Calculated properties

DFT (LDA) run on 1T-SnSe2 (space group No. 164) finished: unit cell volume (Z = 1) = 73.15 Å³
DFT-r2SCAN run on cubic Mn-Ga compound MnGa4 (space group No. 229) (remark: not the ground state) finished: unit-cell volume (Z = 2) = 170.7 Å³